Formula	Space group	Method	Result
CaPdP$_{2}$O$_{7}$	No. 74	DFT (r2SCAN)	DOS effective mass m$_{d}$* of the conduction band 6.6 m_e; conduction band effective density of states N$_{c}$ at 300 K 4.3e+20 per cm³; E$_{CB2}$ − E$_{CB1}$ 0.21 eV; effective mass of holes 0.94 m_e; hole DOS mass m$_{dh}$ 5.7 m_e; effective density of states in the valence band at 300 K 3.4e+20 per cm³
C8H22Al2F2N2O8P2	P-1	r2SCAN+rVV10	DOS effective mass m$_{d}$* of the conduction band 1.1 m_e; conduction band effective density of states N$_{c}$ at 300 K 3e+19 per cm³; E$_{CB2}$ − E$_{CB1}$ 0.86 eV; effective mass of holes 20 m_e; hole DOS mass m$_{dh}$ 12 m_e; effective density of states in the valence band at 300 K 9.9e+20 per cm³
CaAg$_{2}$S$_{2}$	No. 164	DFT (r2SCAN)	DOS effective mass m$_{d}$* of the conduction band 0.21 m_e; conduction band effective density of states N$_{c}$ at 300 K 2.5e+18 per cm³; E$_{CB2}$ − E$_{CB1}$ 2.19 eV; effective mass of holes 0.98 m_e; hole DOS mass m$_{dh}$ 3.6 m_e; effective density of states in the valence band at 300 K 1.7e+20 per cm³
CsLuMnO$_{3}$	No. 63	r2SCAN+U	DOS effective mass m$_{d}$* of the conduction band 0.52 m_e; conduction band effective density of states N$_{c}$ at 300 K 9.3e+18 per cm³; ΔE to next CB (same spin) 0.66 eV; effective mass of holes 5.0 m_e; hole DOS mass m$_{dh}$ 10 m_e; effective density of states in the valence band at 300 K 8.5e+20 per cm³
AmIBr	No. 62	r2SCAN+rVV10	DOS effective mass m$_{d}$* of the conduction band 0.31 m_e; conduction band effective density of states N$_{c}$ at 300 K 4.2e+18 per cm³; ΔE to next CB (same spin) 0.56 eV; energy distance to the bottom of the conduction band of opposite spin 0.49 eV; effective mass of holes 30 m_e; hole DOS mass m$_{dh}$ 14 m_e
Na$_{3}$Ba$_{2}$SrAs$_{2}$P	No. 38	r2SCAN+rVV10	DOS effective mass m$_{d}$* of the conduction band 0.44 m_e; conduction band effective density of states N$_{c}$ at 300 K 7.4e+18 per cm³; E$_{CB2}$ − E$_{CB1}$ 0.21 eV; effective mass of holes 0.42 m_e; hole DOS mass m$_{dh}$ 0.60 m_e; effective density of states in the valence band at 300 K 1.2e+19 per cm³
Zn$_{3}$TeO$_{6}$	No. 14	DFT (r2SCAN)	DOS effective mass m$_{d}$* of the conduction band 0.26 m_e; conduction band effective density of states N$_{c}$ at 300 K 3.2e+18 per cm³; E$_{CB2}$ − E$_{CB1}$ 2.36 eV; effective mass of holes 4.1 m_e; hole DOS mass m$_{dh}$ 3.9 m_e; effective density of states in the valence band at 300 K 1.9e+20 per cm³
RbLiNpCl$_{6}$	No. 163	r2SCAN+rVV10	DOS effective mass m$_{d}$* of the conduction band 20 m_e; conduction band effective density of states N$_{c}$ at 300 K 2.3e+21 per cm³; ΔE to next CB (same spin) 0.00 eV; energy distance to the bottom of the conduction band of opposite spin 0.49 eV; hole DOS mass m$_{dh}$ 23 m_e; effective density of states in the valence band at 300 K 2.7e+21 per cm³